V6PdPt in Pm-3; r2SCAN; ε′(633 nm) -12; absorptive part ε2 of the complex permittivity for 633 nm light 38